Computed values

Task: estimate the r2SCAN result for LiRhZrO4 (Imma).
Answer: energy above hull 69 meV/atom, cohesive energy 5.79 eV/atom and density 5.40 g/cm³

Task: estimate the r2SCAN+U result for monoclinic ferric arsenate (No. 14).
Answer: energy above hull 0.0 meV/atom and density 4.30 g/cm³
In the lab, FeAsO4 (P21/c) shows a density of 4.32 g/cm³ (monoclinic, single crystal, specific gravity).

Q: What does r2SCAN+rVV10 give for AcH2At (P-3m1)?
A: The energy above hull is 0.0 meV/atom, the density is 7.68 g/cm³ and the formation energy with spin-orbit coupling is -0.976 eV/atom.

Task: estimate the r2SCAN+U result for LiNiOF2 (P21/c).
Answer: energy above hull 121 meV/atom and density 4.14 g/cm³

Task: estimate the r2SCAN+U result for FeCsP4O12 (No. 4).
Answer: energy above hull 0.0 meV/atom and density 3.23 g/cm³

Task: estimate the r2SCAN result for AgCsO2 (No. 63).
Answer: energy above hull 0.0 meV/atom, cohesive energy 3.07 eV/atom and density 4.68 g/cm³

Q: What does r2SCAN give for Ag6V2O5(AsO4)2 (C2/c)?
A: The energy above hull is 4 meV/atom, the cohesive energy is 4.29 eV/atom and the density is 6.05 g/cm³.

Q: What does r2SCAN+U give for NpCd2CaO6 (No. 146)?
A: The energy above hull is 34 meV/atom and the density is 7.02 g/cm³.

Q: What does r2SCAN+rVV10 give for HfGaTlBr6 (No. 163)?
A: The energy above hull is 67 meV/atom, the cohesive energy is 3.52 eV/atom, the density is 4.96 g/cm³ and the formation energy with spin-orbit coupling is -1.167 eV/atom.

Task: estimate the r2SCAN+U result for PuBaLiO5 (No. 15).
Answer: energy above hull 46 meV/atom and density 6.11 g/cm³

Q: What does r2SCAN+U give for WIn2NaF8 (No. 12)?
A: The energy above hull is 181 meV/atom and the density is 5.17 g/cm³.

Q: What does r2SCAN+rVV10 give for C19H14N4OS (No. 2)?
A: The energy above hull is 245 meV/atom, the cohesive energy is 5.24 eV/atom and the density is 1.50 g/cm³.

Q: What does r2SCAN+rVV10 give for C13H20BrNO4 (No. 2)?
A: The energy above hull is 176 meV/atom, the cohesive energy is 4.53 eV/atom and the density is 1.62 g/cm³.

Q: What does r2SCAN give for Er2O2CN2 (No. 164) (remark: 4f levels left out)?
A: The energy above hull is 0.0 meV/atom and the density is 7.19 g/cm³.

Task: estimate the r2SCAN+U result for USrK2Cl8 (No. 10).
Answer: energy above hull 70 meV/atom and density 2.76 g/cm³

Q: What does r2SCAN give for NbCuO3F (No. 2)?
A: The energy above hull is 27 meV/atom, the cohesive energy is 5.58 eV/atom and the density is 4.95 g/cm³.

Task: estimate the r2SCAN+rVV10 result for WCuCsS4 (No. 11).
Answer: energy above hull 41 meV/atom, cohesive energy 4.52 eV/atom, density 4.48 g/cm³ and formation energy with spin-orbit coupling -0.856 eV/atom

Q: What does r2SCAN+rVV10 give for C14H12BClN2O2 (No. 12)?
A: The energy above hull is 247 meV/atom, the cohesive energy is 5.20 eV/atom and the density is 1.48 g/cm³.

Q: What does r2SCAN+rVV10 give for C17H13NO2 (No. 4)?
A: The energy above hull is 200 meV/atom, the cohesive energy is 5.31 eV/atom and the density is 1.51 g/cm³.

Q: What does r2SCAN+rVV10 give for AgMnI3O9 (No. 2)?
A: The energy above hull is 58 meV/atom, the cohesive energy is 3.25 eV/atom, the density is 5.47 g/cm³ and the formation energy with spin-orbit coupling is -0.621 eV/atom.

Q: What does r2SCAN give for TiAg3F7 (No. 160)?
A: The energy above hull is 31 meV/atom, the cohesive energy is 4.08 eV/atom and the density is 5.76 g/cm³.

Task: estimate the r2SCAN+rVV10 result for Sm2PrRb3Te6 (No. 12) (remark: 4f levels left out).
Answer: energy above hull 1 meV/atom and density 5.27 g/cm³

Task: estimate the r2SCAN result for Cd2MgO3 (No. 164).
Answer: energy above hull 52 meV/atom, cohesive energy 3.84 eV/atom and density 6.97 g/cm³

Task: estimate the r2SCAN+rVV10 result for Sr5As3H (No. 193).
Answer: energy above hull 0.0 meV/atom, cohesive energy 3.64 eV/atom and density 4.52 g/cm³

Q: What does r2SCAN give for K2PbHgF6 (P4mm)?
A: The energy above hull is 75 meV/atom, the cohesive energy is 3.40 eV/atom, the density is 5.00 g/cm³ and the formation energy with spin-orbit coupling is -2.339 eV/atom.

Q: What does r2SCAN give for AuRhTeO6 (P-31c)?
A: The energy above hull is 105 meV/atom, the cohesive energy is 3.78 eV/atom, the density is 8.11 g/cm³ and the formation energy with spin-orbit coupling is -0.653 eV/atom.

Task: estimate the r2SCAN+rVV10 result for C8H16Au2N8Zn (No. 12).
Answer: energy above hull 156 meV/atom, cohesive energy 4.29 eV/atom, density 3.18 g/cm³ and formation energy with spin-orbit coupling -0.094 eV/atom

Q: What does r2SCAN give for Ga2Cu3CaSb2O12 (No. 201)?
A: The energy above hull is 32 meV/atom, the cohesive energy is 4.58 eV/atom, the density is 6.45 g/cm³ and the formation energy with spin-orbit coupling is -1.649 eV/atom.

Task: estimate the r2SCAN result for Cd2PO5H (No. 2).
Answer: energy above hull 9 meV/atom, cohesive energy 4.25 eV/atom and density 4.73 g/cm³

Task: estimate the r2SCAN result for Na6PF12 (No. 2).
Answer: energy above hull 62 meV/atom, cohesive energy 3.81 eV/atom and density 2.55 g/cm³

Task: estimate the r2SCAN+rVV10 result for LaCa2LiSe4 (No. 10).
Answer: energy above hull 42 meV/atom, cohesive energy 4.77 eV/atom and density 4.33 g/cm³

Q: What does r2SCAN+rVV10 give for PaAg2Rb2Se4 (No. 12)?
A: The energy above hull is 0.0 meV/atom, the cohesive energy is 4.04 eV/atom, the density is 6.13 g/cm³ and the formation energy with spin-orbit coupling is -1.183 eV/atom.